First-principles data

According to r2SCAN meta-GGA, BiMo₂S₂ [P2₁/m] has a mean Bi Bader volume of 28.6 Å^3, a mean Mo Bader volume of 14.6 Å^3 and a mean S Bader volume of 21.7 Å^3.
At the r2SCAN meta-GGA level, Pd₅SnSb [P4/mmm] shows a mean Pd Bader volume of 17.4 Å^3, a mean Sn Bader volume of 15.9 Å^3 and a mean Sb Bader volume of 18.7 Å^3.
According to r2SCAN meta-GGA, Ca₂Pd₅As₂ [P4/mmm] has a mean Ca Bader volume of 12.7 Å^3, a mean Pd Bader volume of 19.7 Å^3 and a mean As Bader volume of 19.1 Å^3.
According to r²SCAN+rVV10, Ba₃Bi₂Sb₄ [C2/m] has a mean Ba Bader volume of 30.4 Å^3, a mean Bi Bader volume of 41.3 Å^3 and a mean Sb Bader volume of 40.1 Å^3.
At the r2SCAN meta-GGA level, Pt₂Ga₃ [P-3m1] shows a mean Pt Bader volume of 21.4 Å^3 and a mean Ga Bader volume of 13.0 Å^3.
At the r²SCAN+U level, CsK₂TiF₆ [P2₁/c] shows a mean Cs Bader volume of 36.1 Å^3, a mean K Bader volume of 19.8 Å^3, a mean Ti Bader volume of 8.1 Å^3 and a mean F Bader volume of 16.9 Å^3.
At the r2SCAN meta-GGA level, Ir₂ZnSi [P4/mmm] shows a mean Ir Bader volume of 18.0 Å^3, a mean Zn Bader volume of 10.6 Å^3 and a mean Si Bader volume of 6.8 Å^3.
At the r2SCAN meta-GGA level, LaNi₂Ge₂ [I4/mmm] shows a mean La Bader volume of 20.9 Å^3, a mean Ni Bader volume of 14.2 Å^3 and a mean Ge Bader volume of 18.7 Å^3.
According to r2SCAN meta-GGA, Y2FeIrSi2 [P-4m2] has a mean Y Bader volume of 16.8 Å^3, a mean Fe Bader volume of 13.2 Å^3, a mean Ir Bader volume of 22.5 Å^3 and a mean Si Bader volume of 20.5 Å^3.
At the r²SCAN+U level, AgFe₂F₈ [C2/m] shows a mean Ag Bader volume of 16.2 Å^3, a mean Fe Bader volume of 7.2 Å^3 and a mean F Bader volume of 13.3 Å^3.
According to r2SCAN meta-GGA, Nb2CP [P63/mmc] has a mean Nb Bader volume of 12.1 Å^3, a mean C Bader volume of 11.8 Å^3 and a mean P Bader volume of 18.7 Å^3.
At the r2SCAN meta-GGA level, Rh₁₃Pt₃ [Amm2] shows a mean Rh Bader volume of 13.6 Å^3 and a mean Pt Bader volume of 15.6 Å^3.
At the r²SCAN+rVV10 level, C₁₄H₁₄N₂O₂S₂ [P-1] shows a mean C Bader volume of 10.7 Å^3, a mean H Bader volume of 6.3 Å^3, a mean O Bader volume of 18.5 Å^3, a mean N Bader volume of 13.6 Å^3 and a mean S Bader volume of 18.6 Å^3.
At the r2SCAN meta-GGA level, MgTi₂Pt₂ [P4/mbm] shows a mean Mg Bader volume of 7.4 Å^3, a mean Ti Bader volume of 10.4 Å^3 and a mean Pt Bader volume of 27.8 Å^3.
At the r²SCAN+U+rVV10 level, NaTlCo₂Cl₆ [C2/c] shows a mean Na Bader volume of 10.2 Å^3, a mean Tl Bader volume of 30.8 Å^3, a mean Co Bader volume of 12.8 Å^3 and a mean Cl Bader volume of 32.4 Å^3.
At the r²SCAN+rVV10 level, Ca₃Au₂Sb₂ [C2/m] shows a mean Ca Bader volume of 14.5 Å^3, a mean Au Bader volume of 28.8 Å^3 and a mean Sb Bader volume of 41.1 Å^3.